Calculated properties

Pd3Pt5Se8 in P-4, no. 81; r2SCAN, from the elastic constants; longitudinal sound speed of a polycrystal 4.09 km/s; shear sound speed of a polycrystal 1.84 km/s; Debye temperature from the elastic constants 225 K